tetragonal SrIn2Pb2 (I4/mmm, #139) was studied in DFT-PBEsol, where its net magnetic moment equals 0.00 μB per formula unit.
trigonal Ag2BaS2 (P-3m1, #164) was studied in r2SCAN+rVV10, where its magnetic moment per formula unit equals 0.00 μB.